r²SCAN with spin–orbit coupling gives Cu2ZnGeTe2S2 [C2] (remark: The undoped crystal's own electrons and holes change the coefficient by 10 μV/K or more up to 10¹⁹ per cm³ at 600 K and up to 10²⁰ at 900 K, and the second set's often at heavier doping and lower temperature too. Those values, of which some even have their sign reversed, hang on the gap, and on giving electrons and holes the same relaxation time. r2SCAN usually makes a gap too narrow. HSE06 gives these bands a gap of 0.93 eV) a undoped conductivity over relaxation time (best conducting, 300 K) of 0.0026 ×10¹⁸ per Ω m s, a undoped conductivity over relaxation time (best conducting, 600 K) of 0.21 ×10¹⁸ per Ω m s, a undoped conductivity over relaxation time (best conducting, 900 K) of 1.3 ×10¹⁸ per Ω m s, a undoped conductivity over relaxation time (second, 300 K) of 0.0025 ×10¹⁸ per Ω m s, a undoped conductivity over relaxation time (second, 600 K) of 0.21 ×10¹⁸ per Ω m s and a undoped conductivity over relaxation time (second, 900 K) of 1.2 ×10¹⁸ per Ω m s.

r²SCAN+U gives Ba4CaMo3O12 [Immm] an elastic constant (C11) of 291 GPa, an elastic constant (C12) of 74.9 GPa, an elastic constant (C13) of 78.9 GPa, an elastic constant (C22) of 275 GPa, an elastic constant (C23) of 74.3 GPa and an elastic constant (C33) of 283 GPa.

r²SCAN predicts that the neutral Se self-interstitial in ordered PtS0.5SeTe0.5 [Pm] (24-atom cell, from the pure elements) (remark: doubtful: it includes the strain energy of another functional's geometry) has a defect formation energy of 2.51 eV.

AK13 predicts that Ag2ScAlO4 [P2/c] (2 + 2 superlattice) has a hole mass (harmonic mean over directions) of 1.703 m_e.

MACE-MPA-0 (machine-learned potential) predicts that Sc4CuSeS2 [P2/m] has a lowest optical phonon at the zone centre (negative if imaginary) of 78.81 cm⁻¹.

r²SCAN shifted to the HSE06 gap gives YTaIr2Sb2 [Pmn2_1] a refractive index at long wavelengths of 3.81, an electronic permittivity of 14.5, a refractive index at 589 nm of 4.89, a birefringence at long wavelengths of 0.059, a birefringence at 589 nm of 0.196 and an onset of direct absorption at 1 per μm of 1.94 eV.

r²SCAN predicts that W2Fe3Pt4 [C2/m] has a sizes of spin moments (with spin-orbit coupling, W) of 0.57 μB and a net spin moment (with spin-orbit coupling) of 7.11 μB per formula unit.

r²SCAN gives V2MoRh3 [P4/mmm] an energy of formation of -0.33 eV per atom.